First-principles data

* FeAl [P4/mmm]: r2SCAN unit-cell volume 25.56 Å³, number of atoms in the cell 2